DFT results

* Sr₂Zn₃Ge in Pmm2: DFT-r2SCAN mean Bader basin volume (Sr) 20.7 Å³, mean Bader basin volume (Zn) 25.8 Å³, mean Bader basin volume (Ge) 31.2 Å³
* BeHgZnTe3 in Imm2, (010) surface, 4.3 Å film: MS1 (remark: doubtful: it includes the strain energy of another functional's geometry) surface energy 0.2 J/m2
* rock-salt europium monosulfide: HSE06+D3 formation energy -2.5 eV/atom [experimental value: formation enthalpy -451.9 kJ/mol (cubic, 298 K)]
* monoclinic hafnium dioxide in P2₁/c, defect pair of a missing Hf atom and H in an interstitial position: PBE0 (remark: the host may rearrange around v_Hf–H_i(-5); v_Hf–H_i(-5) may not be converged; v_Hf(-4) may not be converged) binding energy (positive if they attract) (v_Hf(-4) + H_i(-1) → v_Hf–H_i(-5)) 0.05 eV
* BaMgPF in P4/nmm: DFT-r2SCAN energy above hull 0.0 meV/atom, cohesive energy 4.31 eV/atom, density 3.96 g/cm³
* BaAg₂Ga in P6₃/mmc: DFT-r2SCAN shear modulus 17.8 GPa, Young's modulus 47.1 GPa, Poisson ratio 0.32, density 6.60 g/cm³, hydrostatic bulk modulus 43.8 GPa, universal anisotropy index 1.3
* MgZr₂Cu₃ in P-3m1: DFT-r2SCAN largest spin moment within a sphere 0.42 μB
* Pt3Cu4Be16Ge in I-42m: DFT-r2SCAN formation energy -0.3 eV/atom